First-principles data

AlSBr (space group #12)
functional: r²SCAN+D3(BJ)
unit-cell volume (Z = 4): 311.3 Å³

Ga2SbS4 (space group I4/m)
functional: r2SCAN
unit-cell volume (14 atoms): 334.5 Å³

Hf6P3Se4S2 (space group #12)
functional: rev-vdW-DF2
unit-cell volume: 637.5 Å³
number of atoms in the cell: 30

LiPtIn2 (space group #225)
functional: LDA
unit-cell volume (16 atoms): 269.1 Å³
volume per atom: 16.82 Å³

NaOs2O2Br6 (space group Immm)
functional: rev-vdW-DF2
unit-cell volume (Z = 2): 510.0 Å³
volume per atom: 23.18 Å³

K3Sr2MoO6 (space group #12)
functional: r²SCAN+U
unit-cell volume: 388.8 Å³
number of atoms in the cell: 24

V3(PO4)2 (space group #64)
functional: r²SCAN+U
unit-cell volume: 538.2 Å³
number of atoms in the cell: 52

ScAu4In (space group Cmmm)
functional: PBEsol
unit-cell volume (Z = 2): 216.0 Å³

Li2Ga2S3Se (space group #5)
functional: rVV10
unit-cell volume: 338.9 Å³
number of atoms in the cell: 16

ZrTa4Mo5 (space group #123)
functional: r2SCAN
unit-cell volume (Z = 1): 170.0 Å³

Pt4NiAu (space group #123)
functional: r2SCAN
unit-cell volume (6 atoms): 89.57 Å³
volume per atom: 14.93 Å³

YTaO4 (space group I41/amd)
functional: HSE06
unit-cell volume (24 atoms): 350.6 Å³
volume per atom: 14.61 Å³